Ca₂In₂N₄Sr (Pnnm) by DFT-r2SCAN -> unit cell volume (Z = 2) 302.9 Å³
Gd₃O₄ (P-3m1) by DFT-r2SCAN -> unit cell volume (Z = 2) 220.4 Å³
GaSbSn (P-3m1) by DFT-PBEsol -> unit cell volume 185.6 Å³, number of atoms in the cell 6
Si2O3 (R32) by r2SCAN+rVV10 -> unit cell volume (hexagonal axes) 225.4 Å³, number of formula units Z 3, volume per atom 15.03 Å³
O₆SnTi₂ (P-42₁m) by r2SCAN+rVV10 -> unit cell volume (Z = 8) 784.1 Å³
AlBN₂ (Cm) by DFT (LDA) -> unit cell volume 70.41 Å³, number of formula units Z 2
Ba₄GePb₂SiZn₄ (Imm2) by SevenNet-l3i5 (machine-learned potential) -> unit cell volume 748.0 Å³, number of atoms in the cell 24
PdPt₆Ti (P4/mmm) by DFT-r2SCAN -> unit cell volume (8 atoms) 120.7 Å³, volume per atom 15.09 Å³
Se₈SnTa₂Zr (P2/m) by rev-vdW-DF2 -> unit cell volume 292.2 Å³, number of formula units Z 1
tetradymite-type Bi₂Se₂Te by r2SCAN+D3 -> unit cell volume (hexagonal axes, 15 atoms) 463.9 Å³, volume per atom 30.93 Å³
Co₂F₉FeK₃ (P6₃/mmc) by PBE+U -> unit cell volume (30 atoms) 447.0 Å³, volume per atom 14.90 Å³
AlC₂Ta₃ (P6₃/mmc) by DFT-r2SCAN -> unit cell volume (12 atoms) 158.4 Å³, volume per atom 13.20 Å³
Sr2AgAuBi2 (P-4m2) by DFT-HSE06 -> unit cell volume (6 atoms) 182.9 Å³
Al₂BaGa₂Sr (P4mm) by BEEF-vdW -> unit cell volume 162.0 Å³, number of atoms in the cell 6
BrCl₅CsLiTe (P1) by DFT-PBEsol -> unit cell volume 298.2 Å³, number of atoms in the cell 9, volume per atom 33.14 Å³
Lu2MgS4 (Fd-3m) by r2SCAN0 -> unit cell volume 1314 Å³, number of formula units Z 8
CoCuS₂ (P2₁/m) by N12 -> unit cell volume 124.1 Å³, number of atoms in the cell 8, volume per atom 15.51 Å³
AsO₅Ru (P4/n) by DFT-r2SCAN -> unit cell volume (Z = 2) 156.7 Å³
B2 AgMg (Pm-3m) by DFT (LDA) -> unit cell volume (2 atoms) 34.14 Å³, volume per atom 17.07 Å³
silicon by GFN1-xTB (tight binding) -> unit cell volume 175.9 Å³, number of atoms in the cell 8
CoNi5Ga (Cm) by DFT-r2SCAN -> unit cell volume 152.5 Å³, number of formula units Z 2
AlAs₄In₃ (P-43m) by DFT-PBEsol -> unit cell volume 214.1 Å³, number of formula units Z 1
Sn2Si3C5 (P3m1) by DFT-PBE -> unit cell volume 128.0 Å³, number of formula units Z 1, volume per atom 12.80 Å³
RuSSe (Pca2₁) by DFT-r2SCAN -> unit cell volume 195.6 Å³, number of atoms in the cell 12
BMg₂O₅Sc (Pbam) by DFT-r2SCAN -> unit cell volume 360.0 Å³, number of formula units Z 4
AsGa₃N₂ (I-4m2) by r2SCAN-L -> unit cell volume (Z = 2) 177.1 Å³
wurtzite copper(I) chloride by GFN1-xTB (tight binding) -> unit cell volume (Z = 2) 83.66 Å³
K2LiGaBi2 (Ibam) by r2SCAN+rVV10 -> unit cell volume (Z = 4) 750.0 Å³
As₃CsMoTc₂ (P2₁/m) by r2SCAN+rVV10 -> unit cell volume (Z = 2) 353.6 Å³
AgCu₃ (I4/mmm) by DFT-PBEsol -> unit cell volume (Z = 2) 101.7 Å³
Au₅Y (F-43m) by DFT-HSE06 -> unit cell volume (Z = 4) 468.3 Å³, volume per atom 19.51 Å³
AuNaTe4 (P2/c) by DFT-PBEsol -> unit cell volume (Z = 2) 368.6 Å³